With r²SCAN+rVV10, we obtain for monoclinic cesium vanadium antimonide CsV₆Sb₆ (No. 12) a cell volume V (26 atoms) of 614.9 Å³.
Calculations on trigonal cesium strontium bismuth chloride CsSrBiCl₆ (No. 149) with r²SCAN+rVV10 yield a cell volume (9 atoms) of 337.2 Å³.
Calculations on monoclinic Sn₃GeTe₄ (No. 6) with r²SCAN+rVV10 yield a cell volume V of 249.8 Å³ and a number of formula units Z of 1.
With r²SCAN+rVV10, we obtain for orthorhombic BiSeCl (bismuth selenochloride) (No. 62) a unit cell volume (12 atoms) of 318.8 Å³ and a volume per atom of 26.57 Å³.
Calculations on orthorhombic Co₆Pt₁₈BP₃ (No. 47) with r2SCAN yield a volume of the conventional unit cell of 402.6 Å³, a number of atoms in the cell of 28 and a volume per atom of 14.38 Å³.
With vdW-DF-C09, we obtain for cubic double perovskite strontium aluminum tantalate a volume of the conventional unit cell (40 atoms) of 473.8 Å³ and a volume per atom of 11.84 Å³.
With PBE, we obtain for Pb2SnTiO6 (P4mm) a unit cell volume (Z = 1) of 147.2 Å³ and a volume per atom of 14.72 Å³.
With MACE-MPA-0+D3(BJ) (machine-learned potential), we obtain for monoclinic ZrTi₃Si₄O₁₆ (No. 5) a volume of the conventional unit cell of 441.2 Å³, a number of formula units Z of 2 and a volume per atom of 9.192 Å³.
With PET-OMat-S (machine-learned potential), we obtain for triclinic NaVOH₃ (No. 2) (remark: not the ground state) a cell volume V (Z = 2) of 131.4 Å³.
Calculations on trigonal intermetallic Hf₂ZnNi₃Al₂ (No. 156) with r2SCAN yield a unit cell volume of 117.1 Å³ and a number of atoms in the cell of 8.
With r2SCAN, we obtain for tetragonal rubidium neodymium telluride RbNdTe₄ (No. 125) a unit-cell volume of 447.8 Å³ and a number of formula units Z of 2.
Calculations on molybdite (molybdenum trioxide) with rev-vdW-DF2 yield a cell volume V (16 atoms) of 204.3 Å³.
Calculations on triclinic AlMoSb₁₁As₁₁Te₃₆ (No. 1) with r²SCAN+rVV10 yield a volume of the unit cell of 1877 Å³ and a number of atoms in the cell of 60.
Calculations on triclinic vanadium tungsten molybdenum oxide V₄W₅Mo₃O₃₄ (No. 1) with r²SCAN+rVV10 yield a unit-cell volume of 578.2 Å³ and a number of formula units Z of 1.
Calculations on Al2Si2S3O3 (P1) with SevenNet-0 (machine-learned potential) yield a conventional cell volume of 147.6 Å³, a number of formula units Z of 1 and a volume per atom of 14.76 Å³.
Calculations on TaTe2 (Pnma) with r²SCAN+D4 yield a cell volume V (Z = 4) of 324.5 Å³ and a volume per atom of 27.04 Å³.